Simulation summary

According to r2SCAN meta-GGA, inverse spinel magnesium ferrite (space group Imma) has a cell volume V (Z = 4) of 290.6 Å³ and a volume per atom of 10.38 Å³.
At the SOGGA level, TaW3Nb2 (space group Cmm2) shows a volume of the unit cell of 197.2 Å³ and a number of atoms in the cell of 12.
At the r²SCAN+rVV10 level, Li3Mg5PbSb3 (space group R3m) shows a unit cell volume (hexagonal axes, 36 atoms) of 889.2 Å³ and a volume per atom of 24.70 Å³.
According to MACE-MPA-0 (machine-learned potential), PtNiGeSi (space group Pmc2_1) has a volume of the conventional unit cell (Z = 2) of 115.9 Å³.
According to r2SCAN meta-GGA, Ti4CrAl3 (space group P4/mmm) has a cell volume V of 124.6 Å³ and a number of formula units Z of 1.
According to r²SCAN+rVV10, BiCuTe2 (space group Pnma) has a unit cell volume (16 atoms) of 474.7 Å³.
At the DFT (PBEsol) level, YTaMo2W2 (space group Imm2) shows a unit-cell volume of 216.0 Å³, a number of atoms in the cell of 12 and a volume per atom of 18.00 Å³.
According to r2SCAN meta-GGA, FeCo2Ni3 (space group Cmmm) has a unit cell volume (12 atoms) of 129.7 Å³ and a volume per atom of 10.81 Å³.
According to DFT (PBEsol), Ni2PdSb4 (space group C2/m) has a unit cell volume (Z = 2) of 270.4 Å³.
According to r2SCAN meta-GGA, ZrTi2Zn2 (space group I4/mmm) has a unit cell volume of 169.3 Å³ and a number of formula units Z of 2.
At the r2SCAN meta-GGA level, B22P3SeS3 (space group P-3m1) shows a unit cell volume of 617.7 Å³, a number of atoms in the cell of 58 and a volume per atom of 10.65 Å³.
At the PET-OMat-S (machine-learned potential) level, PdNiSi2 (space group P2_1/m) shows a unit cell volume (16 atoms) of 218.5 Å³.
At the PET-OMat-S (machine-learned potential) level, Ti9Al3C2N (space group P-3m1) shows a volume of the unit cell (Z = 1) of 216.1 Å³.
At the PET-OMat-S (machine-learned potential) level, barium neodymium niobate (space group C2/m) shows a volume of the unit cell of 327.0 Å³ and a number of atoms in the cell of 20.
At the r2SCAN meta-GGA level, TiTa4N5 (space group P6_3/mmc) shows a unit cell volume of 419.6 Å³ and a number of formula units Z of 4.
According to r2SCAN meta-GGA, Sr3Si2As4 (space group C2/c) has a volume of the unit cell of 976.3 Å³, a number of atoms in the cell of 36 and a volume per atom of 27.12 Å³.
At the r2SCAN meta-GGA level, Pb3BiTe4 (space group Pm-3m) shows a conventional cell volume of 277.9 Å³ and a number of formula units Z of 1.
At the DFT (PBEsol) level, Ga3PAsSb (space group P3m1) shows a unit cell volume (Z = 1) of 141.9 Å³ and a volume per atom of 23.64 Å³.
According to DFT (PBEsol), ScB4As5 (space group R3m) has a unit cell volume (hexagonal axes) of 462.2 Å³ and a number of formula units Z of 3.
At the PET-OMAD-S (machine-learned potential) level, Hf2TiN3 (space group I4/mmm) shows a unit cell volume (12 atoms) of 129.6 Å³.
At the DFT (PBE) level, CuIn3 (space group P4/mmm) shows a volume of the conventional unit cell (Z = 1) of 90.03 Å³.
According to r²SCAN+U, iron(III) vanadate-IV has a unit cell volume (12 atoms) of 119.0 Å³.
At the DFT-LDA level, CsBaHgSb (space group F-43m) shows a cell volume V of 574.9 Å³ and a number of formula units Z of 4.
According to DFT (PBEsol), LiPd2Al4 (space group R-3m) has a cell volume (hexagonal axes) of 318.6 Å³ and a number of atoms in the cell of 21.
According to MS1, LaCoIn5 (space group P4/mmm) has a unit cell volume (7 atoms) of 162.2 Å³.
At the LAK level, cubic perovskite strontium stannate shows a unit cell volume of 67.91 Å³ and a number of formula units Z of 1.
According to PET-OMAD-S (machine-learned potential), CGeSi4 (space group P3m1) has a unit-cell volume (12 atoms) of 204.2 Å³.
According to DFT (PBEsol), ThOs2Si2 (space group I4/mmm) has a unit cell volume of 170.8 Å³, a number of atoms in the cell of 10 and a volume per atom of 17.08 Å³.
According to DFT (PBEsol), TaTi3 (space group Fm-3m) (remark: doubtful) has a cell volume (Z = 4) of 267.6 Å³ and a volume per atom of 16.73 Å³.
According to r2SCAN meta-GGA, Hf8Tl2Al2N5 (space group P-3m1) has a unit cell volume of 266.4 Å³ and a number of atoms in the cell of 17.
According to DFT (PBEsol), half-Heusler TaCoSn has a volume of the conventional unit cell of 204.3 Å³ and a number of formula units Z of 4.
According to r2SCAN meta-GGA, TiTaC2 (space group R-3m) has a unit cell volume (hexagonal axes) of 127.7 Å³ and a number of formula units Z of 3.